{"compound": "CeFeGe2", "space_group": "Cmcm", "method": "HSE12s", "remark": "doubtful: it relaxed to a cell whose proportions differ from the given one's by over 8%", "volume of the conventional unit cell (Z = 4) [Å³]": 283.4}
{"compound": "rhombohedral Pb₅S₂Se₃", "space_group": "No. 166", "method": "DFT (LDA)", "volume of the conventional unit cell (hexagonal axes) [Å³]": 780.0, "number of formula units Z": 3}
{"compound": "tetragonal Fe₂B", "space_group": "No. 140", "method": "DFT (r2SCAN)", "remark": "doubtful", "volume of the conventional unit cell (12 atoms) [Å³]": 109.8}
{"compound": "B20 CrSi", "method": "PBE0", "volume of the conventional unit cell [Å³]": 100.8, "number of atoms in the cell": 8}